Simulation summary

## amorphous Sn0.78Ge0.22Ox
r2SCAN+rVV10 results
remark: a learned potential made the glass
lattice vibrational entropy at 300 K: 2.32 k_B per atom
ZPVE: 71.2 meV/atom

## amorphous Zr0.81Co0.19
r²SCAN results
remark: a learned potential made the glass
lattice vibrational entropy at 300 K: 4.67 k_B per atom
ZPVE: 25.0 meV/atom

## amorphous Fe62B21Ga17
r²SCAN results
remark: a learned potential made the glass
lattice vibrational entropy at 300 K: 3.07 k_B per atom
ZPVE: 48.7 meV/atom

## amorphous In0.5Mg0.3W0.2O1.65
r2SCAN+rVV10 results
remark: a learned potential made the glass
lattice vibrational entropy at 300 K: 2.53 k_B per atom
ZPVE: 67.0 meV/atom

## amorphous Fe0.75Ta0.16W0.09
r²SCAN results
remark: a learned potential made the glass
lattice vibrational entropy at 300 K: 3.82 k_B per atom
ZPVE: 34.0 meV/atom

## amorphous Co0.66Hf0.16Nb0.11Ta0.07
r²SCAN results
remark: a learned potential made the glass; some cells are partly ordered
lattice vibrational entropy at 300 K: 4.01 k_B per atom
ZPVE: 31.6 meV/atom

## amorphous hafnium lanthanum silicon oxynitride (Hf0.74La0.17Si0.09O1.166N0.5)
r2SCAN+rVV10 results
remark: a learned potential made the glass
lattice vibrational entropy at 300 K: 2.54 k_B per atom
ZPVE: 68.0 meV/atom

## amorphous Ta0.76Si0.24O2.38
r2SCAN+rVV10 results
remark: a learned potential made the glass
lattice vibrational entropy at 300 K: 2.29 k_B per atom
ZPVE: 78.8 meV/atom

## amorphous B63Si20Mg17 oxide
r2SCAN+rVV10 results
remark: a learned potential made the glass
lattice vibrational entropy at 300 K: 1.62 k_B per atom
ZPVE: 117 meV/atom

## amorphous Te0.4Ge0.32Se0.28
r2SCAN+rVV10 results
remark: a learned potential made the glass
lattice vibrational entropy at 300 K: 5.32 k_B per atom
ZPVE: 23.6 meV/atom

## amorphous B0.5Si0.36Al0.08Ca0.06O1.65
r2SCAN+rVV10 results
remark: a learned potential made the glass
lattice vibrational entropy at 300 K: 1.68 k_B per atom
ZPVE: 114 meV/atom

## amorphous silicon oxynitride (SiO0.461N1.026)
r2SCAN+rVV10 results
remark: a learned potential made the glass
lattice vibrational entropy at 300 K: 1.29 k_B per atom
ZPVE: 110 meV/atom

## amorphous Mo0.57W0.43
r²SCAN results
remark: a learned potential made the glass; some cells are partly ordered
lattice vibrational entropy at 300 K: 4.27 k_B per atom
ZPVE: 28.5 meV/atom

## amorphous Te0.49As0.21Ge0.15Se0.15
r2SCAN+rVV10 results
remark: a learned potential made the glass
lattice vibrational entropy at 300 K: 5.47 k_B per atom
ZPVE: 22.3 meV/atom

## amorphous Si0.68Al0.32O1.84
r2SCAN+rVV10 results
remark: a learned potential made the glass
lattice vibrational entropy at 300 K: 1.72 k_B per atom
ZPVE: 101 meV/atom

## amorphous Zn0.55Ga0.28Zr0.17O1.31
r2SCAN+rVV10 results
remark: a learned potential made the glass
lattice vibrational entropy at 300 K: 2.60 k_B per atom
ZPVE: 63.5 meV/atom